Computed values

At the Boltzmann equation in r²SCAN level, YScV₂O₈ in I4̄m2, no. 119 shows a share of the lattice thermal conductivity that is tunnelling between modes at 300 K by the Boltzmann equation in r2SCAN of 24.00 %, a ratio of the best direction's lattice thermal conductivity to the worst's at 300 K by the Boltzmann equation in r2SCAN of 1.16, a lattice thermal conductivity in its worst direction at 300 K by the Boltzmann equation in r2SCAN of 2.70 W/(m K), a mean width of the phonons, as a share of their frequency, at 300 K by the Boltzmann equation in r2SCAN of 4.90 % and a mean lattice thermal conductivity in r2SCAN at 300 K of 2.8 W/(m K). At the HSE06 with spin–orbit coupling level, conduction-band electrons in Ag₂CdSiTe₂Se₂ in C2, no. 5 shows a highest power factor over relaxation time (300 K) of 1.5 ×10¹⁰ W/(m K² s), a highest power factor over relaxation time (600 K) of 7.4 ×10¹⁰ W/(m K² s) and a highest power factor over relaxation time (900 K) of 18 ×10¹⁰ W/(m K² s). At the DFT-r2SCAN level, Fe2CoNi3 in Cmmm shows a states at the Fermi level of 0.49 per eV per atom. According to DFT-r2SCAN, TaNb₂Mn₈Al in P3m1, no. 156 has a field gradient Vzz (Ta) of -7.36 ×10²¹ V/m², a field gradient's asymmetry (Ta) of 0.91, a quadrupole coupling size (Ta) of 565 MHz, a highest NQR line (Ta) of 110 MHz, a field gradient Vzz (Al) of 0.88 ×10²¹ V/m² and a field gradient's asymmetry (Al) of 0.94. At the DFT-HSE06 level, Pb₂Mg(BO₃)₂ in C2/m, no. 12 shows a theoretical band gap of 3.7 eV. At the DFT-r2SCAN level, Sc₃HfCu₂ in P4mm, no. 99 shows a magnetic moment of 0.3 μB per atom. At the DFT-r2SCAN level, VAl₁₀ in Fd3̄m, no. 227 (at 600 K) shows a cubic forces at classical thermal displacements percent of harmonic of 24, a four phonon percent of heat carrying phonons scattering of 12 and a tunnelling percent of conductivity of 51. According to r²SCAN with HSE06 band edges, interstitial F in SrZrF6 in Cmme has a transition level above valence band (+1/0) of 0.88 eV, a transition level below conduction band (+1/0) of 7.84 eV, a transition level above valence band (0/-1) of 2.94 eV and a transition level below conduction band (0/-1) of 5.78 eV. According to DFT-r2SCAN, YZrPt₂ in P4/mmm, no. 123 has an elastic Debye temperature of 209.9 K. According to r²SCAN+rVV10, C14H14N2O4 in P-1 has a field gradient Vzz (N) of -7.89 ×10²¹ V/m², a field gradient's asymmetry (N) of 0.25, a quadrupole coupling size (N) of 3.90 MHz and a highest NQR line (N) of 3.17 MHz. According to DFT-r2SCAN, BaGe2O5 in Cmce has a volume of 12 Å³ per atom. At the DFT-HSE06 level, LaRhSi in P4/nmm, no. 129 (on the lattice of CaRhSi) shows a theoretical band gap of 0.0 eV. In the lab, unstrained LaRhSi (cubic, P213) shows a band gap of 0 eV (a metal, no gap). At the r²SCAN+rVV10 level, Mg2InSbTe2 in P3m1 shows a magnetic moment of 0.0 μB per atom. At the DFT-HSE06 level, Ag₄HgGe₂S₇ in Cc, no. 9 shows a theoretical band gap of 1.6 eV. At the HSE03 level, L10 NiFe in P4/mmm (remark: doubtful: it relaxed to a cell whose proportions differ from the given one's by over 8%) shows a lowest optical phonon at the zone centre (negative if imaginary) of 216.5 cm⁻¹. At the r²SCAN and r²SCAN+rVV10 level, elpasolite Cs₂NaHoCl₆ shows an electronic permittivity of 2.71, an ionic permittivity of 4.48, a refractive index of 1.64, a birefringence of 0.000, a reflectance below the gap of 0.059 and an electronic polarisability of 25.8 Å³ per formula unit. According to DFT-r2SCAN, Mg₃Al₁₄O₂₄ in Cm, no. 8 has a highest polar longitudinal frequency of 920 cm-1. According to DFT-r2SCAN, CsSmCdSe₃ in Cmcm, no. 63 has a lattice thermal conductivity along a at 300 K by the Boltzmann equation in r2SCAN of 1.56 W/(m K), a lattice thermal conductivity along b at 300 K by the Boltzmann equation in r2SCAN of 0.39 W/(m K), a lattice thermal conductivity along c at 300 K by the Boltzmann equation in r2SCAN of 0.94 W/(m K), a free path beyond which half of the heat is carried at 300 K by the Boltzmann equation in r2SCAN of 8.4 nm, a mean lattice thermal conductivity with one isotope of each element at 300 K by the Boltzmann equation in r2SCAN of 0.98 W/(m K) and a share of the heat-carrying phonons' scattering that is by four-phonon collisions at 300 K by the Boltzmann equation in r2SCAN of 20.0 %. According to DFT-r2SCAN, the 119Sn Mössbauer parameters of AgAu₅Sn₆ in C2/m, no. 12 has a mean isomer shift against CaSnO3 or SnO2 of 2.42 mm/s. According to DFT-r2SCAN, LiTi₆N₈ in Fm3̄m, no. 225 has a magnetic moment of 0.0 μB per atom. At the r²SCAN+rVV10 level, silver subfluoride (011̄1)/arsenic(0001) shows a work of separation of 0.94 J/m², a shortest distance across of 2.60 Å and a contact potential of 0.28 eV. At the r²SCAN+rVV10 level, K₂PbCeBr₈ in P2/m, no. 10 shows a volume of 38 Å³ per atom. According to DFT-r2SCAN, the (310) facet of Ti₃Sn in Pm3̄n, no. 223 has a surface energy of 1.8 J/m². At the r²SCAN+rVV10 level, amorphous Al68Zr20Y12 oxide (remark: a learned potential made the glass) shows a density of 3.957 g/cm³, a Young's modulus of 132.039 GPa, a mean coordination of the cations of 5.036, a mean bond length of 1.953 Å and a formation energy of -3.396 eV/atom. According to DFT-r2SCAN, MgPtIn in P6̄2m, no. 189 has a plasma frequency of 5.29 eV, a rms Fermi velocity of 7.86 ×10⁵ m/s, a resistivity times mean free path of 14.6 ×10⁻¹⁶ Ω m², a lowest plasma frequency of 5.14 eV, a highest plasma frequency of 5.36 eV and a resistivity times mean free path along best axis of 14.5 ×10⁻¹⁶ Ω m². According to rSCAN, IrB in P6₃/mmc, no. 194 has a density of states within about 0.2 eV of the Fermi level of 0.141 states/eV per atom. According to r²SCAN+rVV10 with HSE06 band edges, a thulium-on-molybdenum substitution (TmMo) in MoSeS in P3̄m1, no. 164 (in the growth that favours it most) (remark: further charges may be stable) has a formation energy with Fermi level at valence band top (charge +1) of 4.04 eV, a formation energy with Fermi level at valence band top (charge 0) of 3.54 eV and a formation energy with Fermi level at valence band top (charge -1) of 3.79 eV. At the r²SCAN+rVV10 with HSE06 band edges level, F on O's site in Pd(IO3)2 in Pbca (site 8c at 0.24 0.72 0.29, in equilibrium with the phases into which the crystal would decompose) shows a formation energy with Fermi level in mid gap of 1.00 eV. According to DFT-r2SCAN, Mg2Ir2Ga3 in C2/m has an elastic constant (C11) of 141 GPa, an elastic constant (C12) of 73.7 GPa, an elastic constant (C13) of 61.2 GPa, an elastic constant (C22) of 163 GPa, an elastic constant (C23) of 108 GPa and an elastic constant (C33) of 181 GPa. At the DFT-r2SCAN level, the (010) facet of Ba₃SiI₂ in Fddd, no. 70 (3.5 Å film) shows a surface electron affinity of 1.8 eV. At the r²SCAN with HSE06 band edges level, F on O's site in Mg2Pt3O8 in C2/m (site 4i at 0.4 0 0.63) (remark: further charges may be stable) shows a unpaired electrons (charge +1) of 0.00 and a unpaired electrons (charge 0) of 1. According to DFT-r2SCAN, Mg2Rh5SiP2 in P4/mbm has a mean Bader charge (Mg) of 1.66 e, a mean Bader charge (Rh) of -0.59 e, a mean Bader charge (Si) of 0.35 e and a mean Bader charge (P) of -0.35 e.